Simulation summary

According to r2SCAN+U, TlFeS$_{2}$O$_{8}$ in R$\bar{3}$ has a magnetic moment per formula unit of 0.00 μB.

At the GGA-PBEsol level, Cu$_{2}$Pt$_{3}$Ni$_{3}$Co$_{4}$ in I4/mmm (remark: another spin order may be lower) shows a magnetic moment per formula unit of 9.90 μB.

According to r²SCAN, Tl4Bi in R-3m has a magnetic moment per formula unit of 0.00 μB.

According to r²SCAN, ThRe2SiC in Cmcm has a magnetic moment per formula unit of 0.00 μB.

At the rev-vdW-DF2 level, SrCaSbBr in R3m shows a magnetic moment per formula unit of 0.00 μB.

According to r²SCAN, Ga$_{2}$Ni$_{3}$Ge in P$\bar{6}$m2 has a magnetic moment per formula unit of 0.00 μB.

According to r²SCAN, Mg3ZnO4 in Pm-3m has a magnetic moment per formula unit of 0.00 μB.

According to r2SCAN+U, NpNaGeO$_{5}$ in C2/c has a magnetic moment per formula unit of 0.00 μB.

According to LDA, VPt2S3Se3 in Cm (remark: another spin order may be lower) has a magnetic moment per formula unit of 0.82 μB.

At the r²SCAN level, V$_{2}$HfBaO$_{8}$ in C2/m shows a magnetic moment per formula unit of 0.00 μB.

According to r²SCAN, FeLaN$_{2}$ in P3$_{1}$21 has a magnetic moment per formula unit of 0.00 μB.

At the r²SCAN level, Mo6Cd7C4O4 in P-3m1 shows a magnetic moment per formula unit of 0.00 μB.

At the r²SCAN level, HfYbNa$_{2}$F$_{8}$ in I$\bar{4}$ shows a magnetic moment per formula unit of 0.00 μB.

At the r²SCAN level, InNi$_{2}$Sr$_{2}$ in Immm shows a magnetic moment per formula unit of 0.16 μB.

According to PBE+U, NiAgRbF$_{5}$ in Imma (remark: another spin order may be lower) has a magnetic moment per formula unit of 1.00 μB.

According to HSE06+D3, BeGeF$_{4}$ in R3 has a magnetic moment per formula unit of 0.00 μB.

At the HSE06+D3 level, AgC$_{12}$As$_{4}$N$_{12}$F$_{31}$ in P1 shows a magnetic moment per formula unit of 0.00 μB.

According to r²SCAN, AgMn$_{5}$Ge$_{4}$ in P4/nmm (remark: the magnetic order is undecided) has a magnetic moment per formula unit of 0.00 μB.

According to LDA (VWN), tetragonal molybdenum(IV) oxide has a magnetic moment per formula unit of 0.00 μB.

At the rev-vdW-DF2 level, CsSb$_{4}$O$_{6}$I in P6/mmm shows a magnetic moment per formula unit of 0.00 μB.

According to r²SCAN, Pt$_{2}$SbSe$_{2}$ in P6$_{3}$/mmc has a magnetic moment per formula unit of 0.00 μB.

According to r2SCAN+rVV10, cubic spinel cadmium indium oxide has a magnetic moment per formula unit of 0.00 μB.

According to r2SCAN+U+rVV10, TlMoBr6 in P-1 has a magnetic moment per formula unit of 0.00 μB.

According to r²SCAN, Bi$_{3}$SnLi in R3m has a magnetic moment per formula unit of 0.00 μB.

At the r²SCAN level, FeCo2Ni2 in P-4m2 shows a magnetic moment per formula unit of 8.01 μB.

At the r²SCAN level, Fe$_{3}$NbLi$_{4}$O$_{8}$ in C2/m (remark: another spin order may be lower) shows a magnetic moment per formula unit of 3.87 μB.

According to r²SCAN, MnBaON in P4/nmm has a magnetic moment per formula unit of 0.00 μB.

According to r²SCAN, TaTi$_{5}$C$_{6}$ in C2/m has a magnetic moment per formula unit of 0.00 μB.

According to r²SCAN, HoMn2Al2C in P4/mmm (remark: 4f moments left out) has a magnetic moment per formula unit of 0.00 μB.

At the r²SCAN level, Cr$_{6}$Ti$_{5}$HfGe$_{6}$ in P$\bar{6}$2m shows a magnetic moment per formula unit of 10.66 μB.

At the r2SCAN+rVV10 level, GaCdAsO in P2$_{1}$/c shows a magnetic moment per formula unit of 0.00 μB.

At the r²SCAN level, α-BaZn2As2 in Pnma shows a magnetic moment per formula unit of 0.00 μB.